We ran r2SCAN on Sr2CrPaS6 (space group P21/c) and found that its average on-site force constant of Sr is 64 N/m, its average on-site force constant of Cr is 152 N/m, its average on-site force constant of Pa is 273 N/m and its average on-site force constant of S is 106 N/m.